Computed values

| Crystal | Space group | Theory | Remark | net magnetic moment per f.u. [μ_B] |
|---|---|---|---|---|
| MgV4Sb2P6O24 | C2 | r²SCAN+U | - | 0.00 |
| K2Li7Au | Amm2 | DFT (r2SCAN) | - | 0.00 |
| Co3Mn | Pmmm | DFT (r2SCAN) | another spin order may be lower | 8.62 |
| AlIn3N4 | Pmn21 | DFT (r2SCAN) | - | 0.00 |
| ZnZr2Si2As2 | P-4m2 | DFT (PBEsol) | - | 0.00 |
| BiCa6O6 | I4/mmm | rev-vdW-DF2 | - | 0.00 |
| Al8Fe4Zr | I4/mmm | DFT (r2SCAN) | - | 6.33 |
| Ni5Ru | Pmmn | r²SCAN+rVV10 | - | 5.58 |
| NiAs-type chromium(II) telluride | - | HSE03 | - | 3.99 |
| Sc4Sb3S | Cmmm | DFT (PBEsol) | - | 0.00 |
| Cu2P7 | C2/m | DFT (r2SCAN) | - | 0.00 |
| KGdC2O6 | R-3 | DFT (r2SCAN) | the magnetic order is undecided | 7.0 |